Calculations on Mg2Pd3Hg [Cmmm, orthorhombic] with r2SCAN yield a worst-axis ρ_0λ of 17.9 ×10⁻¹⁶ Ω m².
Calculations on CrNi2Rh [P4/mmm, tetragonal] with r2SCAN yield a partial DOS of Cr 3d states at E_F per eV and Cr atom of 1.06, a partial DOS of Ni 3d states at E_F per eV and Ni atom of 1.33 and a partial DOS of Rh 4d states at E_F per eV and Rh atom of 0.87.
With r2SCAN+D3(BJ), we obtain for Tl2Ga2S3Se [R3m, rhombohedral] a hole eff. mass (directional harmonic avg.) of 0.176 m_0.
With PBEsol+SOC, we obtain for MgNb2Ni3 [P4/mmm, tetragonal] (biaxial ε_∥ = -1.6%, (001) plane) a theoretical E_g of 0.00 eV.
With r2SCAN+rVV10, we obtain for Ag2MgSiS4 [I-42m, tetragonal] (remark: with most of the surface rearranged) a relative area of the {001} form in the equilibrium morphology of 20 %.
With BEEF-vdW, we obtain for SnTe3 [P4/nmm] (started as P4/nmm) a mean atomic volume of 33.8 Å³ per atom.
With r2SCAN+rVV10 with HSE06 band edges, we obtain for Er on the Ba site in Ba2GaGeN [P21/m, monoclinic] (2e site, x = 0.2, y = 0.25, z = 0.96, in the growth limit that most favours the defect) an energy of defect formation with the Fermi level at the gap centre of 1.22 eV.
With r2SCAN, we obtain for CrRh4 [I4/m, tetragonal] a d(log moment)/d(log volume) of 2.63 and a bulk modulus B of 234 GPa.
Calculations on Sr3Ag4Sn4 [Immm, orthorhombic] with r2SCAN yield a Fermi-level density of states g(E_F) in the presence of SOC of 0.49 per eV per atom.
Calculations on Tl3Cr2NpSe6 [C2/m, monoclinic] with r2SCAN+rVV10 yield a magnetization M of 0.83 μB per atom.
With r2SCAN, we obtain for CaZrGeO5 [P-1, triclinic] (temperature: 600 K) a lattice contribution to the thermal conductivity along a within one grain of size 100 nm of 1.6 W/(m·K), a single-grain lattice thermal conductivity κ_l (b axis, 100 nm grain) of 1.8 W/(m·K) and a grain-interior phonon thermal conductivity parallel to c at 100 nm grain size of 1.8 W/(m·K).
Calculations on YAg3Se3 [R-3] with r2SCAN yield an average Bader volume of Ag of 20.5 Å^3, an average Bader volume of Y of 15.3 Å^3 and an average Bader volume of Se of 29.7 Å^3.
With r2SCAN, we obtain for Ba2NdRuO6 [C2/m] a maximum atomic-sphere spin moment excluding 4f moments of 1.60 Bohr magnetons.
Calculations on Y3NiHg2In3 [P-62m, hexagonal] with r2SCAN yield a bare plasma frequency ω_pl of 3.28 eV, a v_F,rms of 4.83 ×10⁵ m/s, a bulk resistivity × electron mean free path of 23.1 ×10⁻¹⁶ Ω m², a lowest free-carrier plasma energy of 1.98 eV, a maximum plasma frequency of 4.94 eV and a ρλ product along the best axis of 10.3 ×10⁻¹⁶ Ω m².
With PBEsol, we obtain for GaAl2N3 [I-4m2, tetragonal] (+2.4% [100] uniaxial strain) a lowest ω_opt(Γ) (< 0 if imaginary) of 212.9 cm-1, a κ_l,avg (300 K) of 107.7 W/(m·K), a lattice thermal conductivity perpendicular to the c axis at room temperature of 126.6 W/(m·K) and an average κ_L at room temperature (isotopically pure) of 112.2 W/(m·K).
Calculations on O on the Cl site in Cs2GeCl6 [Fm-3m, cubic] with r2SCAN+rVV10 with HSE06 band edges yield a free-to-bound emission linewidth at room temperature (hole capture in charge state -1) of 0.57 eV.